Within PET-OMat-S (machine-learned potential), Y<sub>2</sub>Se<sub>3</sub> (R-3c) is found to have a unit-cell volume (hexagonal axes, 30 atoms) of 873.7 Å³.

Within DFT-PBEsol, Cu2SnBi (P-6m2) is found to have a unit-cell volume of 78.61 Å³ and a number of formula units Z of 1.

PbSnO<sub>3</sub> (R3c) was studied in DFT-HSE06, where its unit-cell volume (hexagonal axes) equals 409.2 Å³ and its number of formula units Z equals 6.

Tl<sub>3</sub>TbY<sub>2</sub>Te<sub>6</sub> (C2/m) was studied in r2SCAN+rVV10, where its unit-cell volume (24 atoms) equals 819.1 Å³.

Within DFT (LDA), ZnSiN<sub>2</sub> (P3m1) is found to have a unit-cell volume of 40.71 Å³ and a number of atoms in the cell of 4.

Within PET-OMAD-S (machine-learned potential), Ag<sub>2</sub>HgSiS<sub>2</sub>Te<sub>2</sub> (Fmm2) is found to have a unit-cell volume (Z = 4) of 836.6 Å³.

Within DFT-r2SCAN, FeOs<sub>2</sub>Al<sub>2</sub> (I4/mmm) is found to have a unit-cell volume (Z = 2) of 135.9 Å³.

Within r2SCAN+rVV10, Pb<sub>3</sub>Sn<sub>2</sub>SeTe<sub>4</sub> (Imm2) is found to have a unit-cell volume (20 atoms) of 644.4 Å³ and a volume per atom of 32.22 Å³.